Calculated properties

compound  symmetry  method  remark  ΔE$_{f}$ [eV/atom]
cubic Cs$_{2}$LiFeCl$_{6}$  No. 225  HSE06  not the ground state  -1.72